## CuAu-I ordered GaInAs2
r2SCAN+rVV10 results
computed Kane energy of the transition across the least direct gap: 9.74 eV